Simulation summary

ZrTaW4 [P63mc, no. 186] | EAM (force field) | unit-cell volume (Z = 2) 217.7 Å³
CaNiCuP2 [P4/nmm, no. 129] | r2SCAN | unit cell volume (Z = 2) 147.2 Å³ | volume per atom 14.72 Å³
Sc2Co2MnFeGe4 [C222, no. 21] | HSE06 (remark: not the ground state) | volume of the unit cell 320.9 Å³ | number of atoms in the cell 20
AgCu9 [P4/mmm] | SevenNet-l3i5 (machine-learned potential) | volume of the conventional unit cell (Z = 1) 124.7 Å³
BaLu9 [P-6m2, no. 187] | PBE | cell volume 309.1 Å³ | number of atoms in the cell 10
RuPdSb [F-43m, no. 216] | optB86b-vdW | unit cell volume 223.1 Å³ | number of atoms in the cell 12 | volume per atom 18.59 Å³
CuCrGeS4 [Imma, no. 74] | r2SCAN | volume of the conventional unit cell (28 atoms) 488.9 Å³
NbTaC2 [R3m, no. 160] | PET-OMAD-S (machine-learned potential) | unit cell volume (hexagonal axes) 165.7 Å³ | number of atoms in the cell 12
Ti4Ag3AuGa8 [I4/mmm, no. 139] | MACE-MPA-0 (machine-learned potential) | unit cell volume (32 atoms) 516.9 Å³
Hf6Al2O [P-3m1] | MACE-MPA-0 (machine-learned potential) | cell volume 164.7 Å³ | number of atoms in the cell 9
K4U3O10 [I4/mmm, no. 139] | r2SCAN | unit cell volume (34 atoms) 565.8 Å³
ScTaB4 [Immm, no. 71] | r²SCAN+rVV10 | cell volume 111.8 Å³ | number of formula units Z 2
MnCoP2 [Pmc21] | r2SCAN | volume of the conventional unit cell 93.52 Å³ | number of formula units Z 2 | volume per atom 11.69 Å³
Rb4PtPdF12 [R-3m] | PBE | cell volume (hexagonal axes) 1022 Å³ | number of atoms in the cell 54
ZrSn3O8 [P2/m, no. 10] | r2SCAN | unit cell volume (Z = 1) 147.6 Å³
K2LaBiSe4 [P2/m] | HSE06 | unit cell volume (Z = 1) 252.1 Å³
KRhPtSb2 [P4/nmm, no. 129] | r2SCAN | cell volume (Z = 2) 256.2 Å³
Sc3Co2Ni [P4/mmm, no. 123] | mBEEF | cell volume V (6 atoms) 94.61 Å³
RuCu [P4/nmm] | PET-OMAD-S (machine-learned potential) | unit-cell volume 50.08 Å³ | number of formula units Z 2 | volume per atom 12.52 Å³
barium metatantalate (BaTa2O6) [P-31m, no. 162] | HSE06 | volume of the conventional unit cell 141.0 Å³ | number of atoms in the cell 9
BeCd2HgTe4 [I-42m, no. 121] | LDA | unit cell volume (16 atoms) 477.3 Å³
CaAuPdGe2 [I-4m2] | HSE06 | cell volume V (Z = 2) 196.8 Å³
Cd4FeOTe4 [I-4, no. 82] | PBEsol | volume of the unit cell (20 atoms) 562.5 Å³
Fe2AlB2 [Cmmm, no. 65] | PBEsol | volume of the unit cell (Z = 2) 89.84 Å³
PdCrO2 [R-3m] | r²SCAN+U | volume of the conventional unit cell (hexagonal axes) 134.9 Å³ | number of formula units Z 3
beryllium selenide (BeSe) [P42/mnm, no. 136] | r2SCAN | unit-cell volume 144.5 Å³ | number of formula units Z 4
AlAsO4 [P3121] | HSE06 | conventional cell volume (18 atoms) 255.9 Å³ | volume per atom 14.22 Å³
P-gold monobromide | PBE+D4 | unit cell volume (Z = 4) 218.7 Å³ | volume per atom 27.34 Å³
dicopper oxide (Cu2O) [Pn-3m, no. 224] | SOGGA | unit-cell volume (6 atoms) 75.10 Å³
(NF3)(CF4) [R3m, no. 160] | HSE06+D3 | unit cell volume (hexagonal axes) 457.9 Å³ | number of atoms in the cell 27
3R-copper indium oxide | LDA | cell volume V (hexagonal axes) 160.9 Å³ | number of formula units Z 3
SrCaBi3 [C2/c] | BEEF-vdW | unit-cell volume 715.3 Å³ | number of atoms in the cell 20 | volume per atom 35.76 Å³